| Compound | Symmetry | Method | Result |
|---|---|---|---|
| Rb₃K₇Cd₃O₈ | No. 8 | GGA-PBEsol | unit cell volume 841.7 Å³; number of formula units Z 2 |
| VMoN2 | P-3m1 | DFT-LDA | cell volume 36.04 Å³; number of atoms in the cell 4; volume per atom 9.010 Å³ |
| K₂Mg(CO₃)₂ (dipotassium magnesium dicarbonate) | No. 166 | BLYP | unit cell volume (hexagonal axes, Z = 3) 430.7 Å³ |
| Pt₂InAl | No. 140 | GGA-PBE | unit cell volume 271.8 Å³; number of formula units Z 4 |
| Tl₂HgS₂ | No. 2 | r²SCAN+rVV10 | unit-cell volume (5 atoms) 141.2 Å³ |
| CaMn₂Ge₂ | No. 139 | MACE-MPA-0 (machine-learned potential) | volume of the conventional unit cell (Z = 2) 175.1 Å³ |
| CeCd2O2F4 | P-3m1 | r²SCAN+rVV10 | conventional cell volume 123.3 Å³; number of atoms in the cell 9 |
| Ga₃As₂Bi | No. 119 | DFT-LDA | unit-cell volume 302.7 Å³; number of formula units Z 2 |